Formula & Space group & Method & Unit cell volume [Å³] & Number of formula units Z \\
\hline
Al2As3Ga2Sb & C2 & PET-OMAD-S (machine-learned potential) & 387.7 & 2 \\